Computed values

1. Ba₃SrBi₂S in Immm, No. 71: PBEsol unit-cell volume 577.4 Å³, number of atoms in the cell 14
2. KSrMoCl₆ in P3̄1c, No. 163: r2SCAN+U+rVV10 unit-cell volume 537.7 Å³, number of atoms in the cell 18
3. Cs₂NaInF₆ in Fm3̄m, No. 225: PW91 unit-cell volume (Z = 4) 737.1 Å³, volume per atom 18.43 Å³
4. BaPtAs in P-6m2: PET-OMat-S (machine-learned potential) unit-cell volume (3 atoms) 79.86 Å³, volume per atom 26.62 Å³
5. Ni20Zn3B6 in Fm-3m: r2SCAN unit-cell volume 1122 Å³, number of atoms in the cell 116
6. BaIn₄Se₇ in Pc, No. 7: r2SCAN unit-cell volume 755.0 Å³, number of formula units Z 2, volume per atom 31.46 Å³
7. Ti₄TaV₃Mn₂ in Amm2, No. 38: r2SCAN+SOC unit-cell volume (20 atoms) 290.0 Å³
8. Nb₃VC₂N₂ in Cm, No. 8: PBEsol unit-cell volume 167.0 Å³, number of formula units Z 2
9. ZrAuCuAl in F4̄3m, No. 216: r2SCAN unit-cell volume (Z = 4) 266.1 Å³
10. Sr₂Cu₂ZnO₂Se₂ in I4/mmm, No. 139: r2SCAN unit-cell volume 303.9 Å³, number of formula units Z 2
11. CGeSi₄ in Imm2, No. 44: GFN1-xTB (tight binding) unit-cell volume (Z = 2) 217.1 Å³
12. thallium magnesium chloride in R3̄, No. 148: r2SCAN+rVV10 unit-cell volume (hexagonal axes, 30 atoms) 814.2 Å³
13. Ga₅As₄Sb in I4̄m2, No. 119: BLYP unit-cell volume 536.2 Å³, number of formula units Z 2
14. Ti₆Ga₂O in Fm3̄m, No. 225: PET-OMAD-S (machine-learned potential) unit-cell volume 517.4 Å³, number of atoms in the cell 36
15. BeZn₃Se₃Te in Pmm2, No. 25: HSE06 unit-cell volume 183.2 Å³, number of atoms in the cell 8, volume per atom 22.90 Å³
16. Ba2HgS3 in Pnma: r2SCAN+rVV10 unit-cell volume (Z = 4) 674.1 Å³, volume per atom 28.09 Å³
17. Cd₅ZnS₅Se in P31m, No. 157: PET-OMat-S (machine-learned potential) unit-cell volume 308.2 Å³, number of formula units Z 1
18. LuSc₃In₄ in I4/mmm, No. 139: SevenNet-l3i5 (machine-learned potential) unit-cell volume (Z = 2) 371.7 Å³
19. CePtGa₃ in I4mm, No. 107: r2SCAN unit-cell volume 196.2 Å³, number of formula units Z 2
20. CaGa in Pnma, No. 62: optPBE-vdW unit-cell volume (8 atoms) 212.3 Å³, volume per atom 26.54 Å³
21. TaNb₃C₄ in P6̄m2, No. 187: PBE unit-cell volume 105.8 Å³, number of formula units Z 1
22. zinc blende gallium(III) arsenide: revTPSS unit-cell volume (8 atoms) 182.5 Å³
23. RuNiSi₄ in R3̄m, No. 166: r2SCAN unit-cell volume (hexagonal axes) 250.8 Å³, number of atoms in the cell 18
24. ZrCoPtZn in F4̄3m, No. 216: PBEsol unit-cell volume 238.4 Å³, number of atoms in the cell 16